Ag₃RhF₆ (C2/m, No. 12); r2SCAN; mean electron effective mass 0.61 electron masses
TiFeIrGa (F4̄3m, No. 216); r2SCAN; mean electron effective mass 1.80 electron masses